PBEsol + SOC gives Pt2In3 [P-3m1, no. 164] an intrinsic resistivity at 300 K of 11.0 micro-ohm cm. r2SCAN gives CaZn [Cmcm] an intrinsic resistivity at 300 K of 18.0 micro-ohm cm. PBEsol gives TaVW2 [P2/m] (on the lattice of TaNbW2) an intrinsic resistivity at 300 K of 12.0 micro-ohm cm. r2SCAN gives NbTiMo2 [F-43m, no. 216] (in the NbWMo2 lattice) an intrinsic resistivity at 300 K of 13.4 micro-ohm cm.